Calculations on half-Heusler LuPtSb with r²SCAN yield a C_v(50 K) of 32.4 J/(mol K), a C_v(100 K) of 58.5 J/(mol K), a C_v(200 K) of 70.2 J/(mol K), a C_v(298 K) of 72.6 J/(mol K), a C_v(600 K) of 74.4 J/(mol K) and a C_v(1000 K) of 74.7 J/(mol K).

Calculations on AgRuTeO6 (space group P-31c) with r²SCAN yield a C_v(50 K) of 34.2 J/(mol K), a C_v(100 K) of 72.0 J/(mol K), a C_v(200 K) of 133.2 J/(mol K), a C_v(298 K) of 170.1 J/(mol K), a C_v(600 K) of 207.9 J/(mol K) and a C_v(1000 K) of 217.8 J/(mol K).

Calculations on monoclinic Cu2HgGeSeS3 (space group Cm, #8) with r²SCAN yield a C_v(50 K) of 66.4 J/(mol K), a C_v(100 K) of 120.8 J/(mol K), a C_v(200 K) of 169.6 J/(mol K), a C_v(298 K) of 184.8 J/(mol K), a C_v(600 K) of 195.2 J/(mol K) and a C_v(1000 K) of 198.4 J/(mol K).

Calculations on monoclinic GdBiO4 (space group C2/c, #15) with r²SCAN yield a C_v(50 K) of 24.0 J/(mol K), a C_v(100 K) of 55.8 J/(mol K), a C_v(200 K) of 99.0 J/(mol K), a C_v(298 K) of 120.6 J/(mol K), a C_v(600 K) of 141.0 J/(mol K) and a C_v(1000 K) of 146.4 J/(mol K).

Calculations on rhombohedral RbScO2 (space group R-3m, #166) with r²SCAN yield a C_v(50 K) of 14.8 J/(mol K), a C_v(100 K) of 38.4 J/(mol K), a C_v(200 K) of 70.0 J/(mol K), a C_v(298 K) of 83.6 J/(mol K), a C_v(600 K) of 95.2 J/(mol K) and a C_v(1000 K) of 98.0 J/(mol K).

With r²SCAN+rVV10, we obtain for tetragonal Cs2HgPdCl6 (space group I4/mmm, #139) a C_v(50 K) of 131 J/(mol K), a C_v(100 K) of 188 J/(mol K), a C_v(200 K) of 227 J/(mol K), a C_v(298 K) of 238 J/(mol K), a C_v(600 K) of 247 J/(mol K) and a C_v(1000 K) of 248 J/(mol K).

With r²SCAN+rVV10, we obtain for As2Te2S (space group R-3m) a C_v(50 K) of 56.0 J/(mol K), a C_v(100 K) of 95.0 J/(mol K), a C_v(200 K) of 115.5 J/(mol K), a C_v(298 K) of 120.5 J/(mol K), a C_v(600 K) of 123.5 J/(mol K) and a C_v(1000 K) of 124.5 J/(mol K).

Calculations on 1T-titanium ditelluride (TiTe2) with r²SCAN+rVV10 yield a C_v(50 K) of 30.0 J/(mol K), a C_v(100 K) of 55.2 J/(mol K), a C_v(200 K) of 68.7 J/(mol K), a C_v(298 K) of 72.0 J/(mol K), a C_v(600 K) of 74.1 J/(mol K) and a C_v(1000 K) of 74.7 J/(mol K).

Calculations on BaAs2O6 (space group C2/c) with r²SCAN yield a C_v(50 K) of 32.4 J/(mol K), a C_v(100 K) of 71.1 J/(mol K), a C_v(200 K) of 126.9 J/(mol K), a C_v(298 K) of 162.0 J/(mol K), a C_v(600 K) of 203.4 J/(mol K) and a C_v(1000 K) of 216.0 J/(mol K).

With r²SCAN+U, we obtain for perovskite cerium scandate (CeScO3) a C_v(50 K) of 17.0 J/(mol K), a C_v(100 K) of 43.5 J/(mol K), a C_v(200 K) of 83.0 J/(mol K), a C_v(298 K) of 101.5 J/(mol K), a C_v(600 K) of 118.0 J/(mol K) and a C_v(1000 K) of 122.0 J/(mol K).

With r²SCAN, we obtain for tetragonal Li2SrGeS4 (space group I-42m, #121) a C_v(50 K) of 40.8 J/(mol K), a C_v(100 K) of 96.0 J/(mol K), a C_v(200 K) of 155.2 J/(mol K), a C_v(298 K) of 176.8 J/(mol K), a C_v(600 K) of 193.6 J/(mol K) and a C_v(1000 K) of 197.6 J/(mol K).

Calculations on tetragonal ordered Hg0.5Cd0.5S (space group P-4m2, #115) with r²SCAN+rVV10 yield a C_v(50 K) of 20.0 J/(mol K), a C_v(100 K) of 31.6 J/(mol K), a C_v(200 K) of 43.0 J/(mol K), a C_v(298 K) of 46.6 J/(mol K), a C_v(600 K) of 49.0 J/(mol K) and a C_v(1000 K) of 49.6 J/(mol K).

Calculations on rhombohedral CoAlO3 (space group R-3, #148) with r²SCAN+U yield a C_v(50 K) of 2.0 J/(mol K), a C_v(100 K) of 15.0 J/(mol K), a C_v(200 K) of 53.0 J/(mol K), a C_v(298 K) of 80.0 J/(mol K), a C_v(600 K) of 110.5 J/(mol K) and a C_v(1000 K) of 119.0 J/(mol K).

Calculations on KMnF4 (space group P21/c) with r²SCAN+U yield a C_v(50 K) of 30.6 J/(mol K), a C_v(100 K) of 71.4 J/(mol K), a C_v(200 K) of 111.0 J/(mol K), a C_v(298 K) of 127.8 J/(mol K), a C_v(600 K) of 143.4 J/(mol K) and a C_v(1000 K) of 147.0 J/(mol K).

Calculations on SrRuO3 (space group Pnma) with r²SCAN yield a C_v(50 K) of 16.0 J/(mol K), a C_v(100 K) of 46.0 J/(mol K), a C_v(200 K) of 84.5 J/(mol K), a C_v(298 K) of 102.0 J/(mol K), a C_v(600 K) of 118.0 J/(mol K) and a C_v(1000 K) of 122.0 J/(mol K).

Calculations on orthorhombic Y5Mo2O12 (space group Pmn21, #31) with r²SCAN+U yield a C_v(50 K) of 46 J/(mol K), a C_v(100 K) of 144 J/(mol K), a C_v(200 K) of 294 J/(mol K), a C_v(298 K) of 370 J/(mol K), a C_v(600 K) of 443 J/(mol K) and a C_v(1000 K) of 462 J/(mol K).

With r²SCAN, we obtain for SrCaZnN2 (space group I4mm) a C_v(50 K) of 23.5 J/(mol K), a C_v(100 K) of 59.5 J/(mol K), a C_v(200 K) of 92.5 J/(mol K), a C_v(298 K) of 106.0 J/(mol K), a C_v(600 K) of 119.0 J/(mol K) and a C_v(1000 K) of 122.5 J/(mol K).

With r²SCAN, we obtain for monoclinic cobalt monogermanide (CoGe) a C_v(50 K) of 9.8 J/(mol K), a C_v(100 K) of 27.4 J/(mol K), a C_v(200 K) of 41.8 J/(mol K), a C_v(298 K) of 46.0 J/(mol K), a C_v(600 K) of 48.8 J/(mol K) and a C_v(1000 K) of 49.6 J/(mol K).

Calculations on orthorhombic C2H6KN4O4P (space group Fdd2, #43) with r²SCAN+rVV10 yield a C_v(50 K) of 45 J/(mol K), a C_v(100 K) of 95 J/(mol K), a C_v(200 K) of 158 J/(mol K), a C_v(298 K) of 207 J/(mol K), a C_v(600 K) of 306 J/(mol K) and a C_v(1000 K) of 365 J/(mol K).

Calculations on monoclinic Ba6TeSe2S3 (space group C2/m, #12) with r²SCAN+rVV10 yield a C_v(50 K) of 146 J/(mol K), a C_v(100 K) of 239 J/(mol K), a C_v(200 K) of 282 J/(mol K), a C_v(298 K) of 292 J/(mol K), a C_v(600 K) of 298 J/(mol K) and a C_v(1000 K) of 299 J/(mol K).

With r²SCAN+U, we obtain for monoclinic CaW2O6 (space group C2/m, #12) a C_v(50 K) of 28.8 J/(mol K), a C_v(100 K) of 72.0 J/(mol K), a C_v(200 K) of 133.2 J/(mol K), a C_v(298 K) of 168.3 J/(mol K), a C_v(600 K) of 207.0 J/(mol K) and a C_v(1000 K) of 217.8 J/(mol K).

Calculations on quadruple perovskite CaCu3Mn4O12 (space group Im-3) with r²SCAN+U yield a C_v(50 K) of 26 J/(mol K), a C_v(100 K) of 120 J/(mol K), a C_v(200 K) of 282 J/(mol K), a C_v(298 K) of 370 J/(mol K), a C_v(600 K) of 460 J/(mol K) and a C_v(1000 K) of 484 J/(mol K).

Calculations on SrPo (space group Fm-3m) with r²SCAN+rVV10 yield a C_v(50 K) of 31.4 J/(mol K), a C_v(100 K) of 43.8 J/(mol K), a C_v(200 K) of 48.2 J/(mol K), a C_v(298 K) of 49.2 J/(mol K), a C_v(600 K) of 49.6 J/(mol K) and a C_v(1000 K) of 49.8 J/(mol K).

Calculations on cubic LaV2Al20 (space group Fd-3m, #227) with r²SCAN yield a C_v(50 K) of 78 J/(mol K), a C_v(100 K) of 255 J/(mol K), a C_v(200 K) of 446 J/(mol K), a C_v(298 K) of 508 J/(mol K), a C_v(600 K) of 557 J/(mol K) and a C_v(1000 K) of 568 J/(mol K).

Calculations on tetragonal ZnGaAlSe4 (space group I-4, #82) with r²SCAN yield a C_v(50 K) of 53.2 J/(mol K), a C_v(100 K) of 106.4 J/(mol K), a C_v(200 K) of 149.1 J/(mol K), a C_v(298 K) of 161.7 J/(mol K), a C_v(600 K) of 171.5 J/(mol K) and a C_v(1000 K) of 173.6 J/(mol K).

With r²SCAN, we obtain for iridarsenite (iridium diarsenide) (IrAs2) a C_v(50 K) of 13.2 J/(mol K), a C_v(100 K) of 39.9 J/(mol K), a C_v(200 K) of 62.4 J/(mol K), a C_v(298 K) of 68.7 J/(mol K), a C_v(600 K) of 73.2 J/(mol K) and a C_v(1000 K) of 74.4 J/(mol K).

With r²SCAN, we obtain for Cs2CaH4 (space group I4/mmm) a C_v(50 K) of 48.3 J/(mol K), a C_v(100 K) of 67.2 J/(mol K), a C_v(200 K) of 96.6 J/(mol K), a C_v(298 K) of 120.4 J/(mol K), a C_v(600 K) of 154.0 J/(mol K) and a C_v(1000 K) of 165.9 J/(mol K).

Calculations on antipolar orthorhombic hafnia (HfO2) with r²SCAN yield a C_v(50 K) of 7.8 J/(mol K), a C_v(100 K) of 21.9 J/(mol K), a C_v(200 K) of 44.1 J/(mol K), a C_v(298 K) of 56.4 J/(mol K), a C_v(600 K) of 69.0 J/(mol K) and a C_v(1000 K) of 72.6 J/(mol K). As measured, HfO2 (phase not stated) has a heat capacity of 60.25 J/(mol K) (298.15 K).

With r²SCAN, we obtain for trigonal FeTi3S6 (space group P-31c, #163) a C_v(50 K) of 43 J/(mol K), a C_v(100 K) of 119 J/(mol K), a C_v(200 K) of 198 J/(mol K), a C_v(298 K) of 224 J/(mol K), a C_v(600 K) of 243 J/(mol K) and a C_v(1000 K) of 247 J/(mol K).

Calculations on SrCa3Cu2O6 (space group Cm) with r²SCAN yield a C_v(50 K) of 31 J/(mol K), a C_v(100 K) of 110 J/(mol K), a C_v(200 K) of 209 J/(mol K), a C_v(298 K) of 250 J/(mol K), a C_v(600 K) of 286 J/(mol K) and a C_v(1000 K) of 294 J/(mol K).

With r²SCAN+rVV10, we obtain for monoclinic La2Br5 (space group P21/m, #11) a C_v(50 K) of 86.8 J/(mol K), a C_v(100 K) of 141.4 J/(mol K), a C_v(200 K) of 165.2 J/(mol K), a C_v(298 K) of 170.1 J/(mol K), a C_v(600 K) of 173.6 J/(mol K) and a C_v(1000 K) of 174.3 J/(mol K).

With r²SCAN+rVV10, we obtain for tetragonal Ba2WS5 (space group I4mm, #107) a C_v(50 K) of 72.8 J/(mol K), a C_v(100 K) of 125.6 J/(mol K), a C_v(200 K) of 168.8 J/(mol K), a C_v(298 K) of 183.2 J/(mol K), a C_v(600 K) of 195.2 J/(mol K) and a C_v(1000 K) of 197.6 J/(mol K).